First-principles data

- YMg2ZnN3 (space group P63/mmc), temperature: 300, mass of: Mg, mass: 65.4: Boltzmann equation in r2SCAN, with Mg's mass set to 65.4 relative coherence contribution to the lattice thermal conductivity at room temperature (BTE, r2SCAN, one element's mass changed) 2 %, four-phonon scattering fraction for heat-carrying modes at room temperature from the Boltzmann transport equation with r2SCAN and an altered atomic mass for one element 4 %, phonon MFP at 50% κ_L accumulation at room temperature from the r2SCAN BTE with the atomic mass of one element modified 33.3 nm
- zinc rhodium oxide (space group Fd3̄m, cubic), temperature: 300, mass of: O, mass: 48.0: Boltzmann equation in r2SCAN, with O's mass set to 48 relative coherence contribution to the lattice thermal conductivity at room temperature (BTE, r2SCAN, one element's mass changed) 2 %, four-phonon scattering fraction for heat-carrying modes at room temperature from the Boltzmann transport equation with r2SCAN and an altered atomic mass for one element 4 %, phonon MFP at 50% κ_L accumulation at room temperature from the r2SCAN BTE with the atomic mass of one element modified 121.0 nm
- Zn2SnGeN4 (space group Pmn21), temperature: 300, mass of: Ge, mass: 118.7: Boltzmann equation in r2SCAN, with Ge's mass set to 118.7 relative coherence contribution to the lattice thermal conductivity at room temperature (BTE, r2SCAN, one element's mass changed) 0.0 %, four-phonon scattering fraction for heat-carrying modes at room temperature from the Boltzmann transport equation with r2SCAN and an altered atomic mass for one element 4 %, phonon MFP at 50% κ_L accumulation at room temperature from the r2SCAN BTE with the atomic mass of one element modified 336.8 nm
- Li4TiSiO6 (space group Cm), temperature: 300, mass of: Si, mass: 72.6: Boltzmann equation in r2SCAN, with Si's mass set to 72.6 relative coherence contribution to the lattice thermal conductivity at room temperature (BTE, r2SCAN, one element's mass changed) 4 %, four-phonon scattering fraction for heat-carrying modes at room temperature from the Boltzmann transport equation with r2SCAN and an altered atomic mass for one element 7 %, phonon MFP at 50% κ_L accumulation at room temperature from the r2SCAN BTE with the atomic mass of one element modified 35.6 nm